{"formula": "UOsGa5", "sg": "#123", "xc": "r2SCAN", "4s-projected electron count per Ga site in the occupied bands": 1.0, "occupied Ga 4s band center relative to the Fermi level [eV]": -6.28, "4p-projected electron count per Ga site in the occupied bands": 1.8, "occupied Ga 4p band center relative to the Fermi level [eV]": -3.26}
{"formula": "LiBiPd2O4", "sg": "#129", "xc": "r2SCAN", "2p-projected electron count per O site in the occupied bands": 5.0, "normalized first moment of the occupied O 2p projected density of states about the VBM [eV]": -4.13}